First-principles data

Compound  Symmetry  System  Theory  DOS within ~0.2 eV of E_F [states/eV per atom]  Intraband plasma frequency ω_p (isotropic average) [eV]  Orientation-averaged ρλ product [10⁻¹⁶ Ω m²]
orthorhombic MgScCu  Cmcm, no. 63  at the lattice parameters of MgScPt  DFT-r2SCAN  0.643  4.494  11.69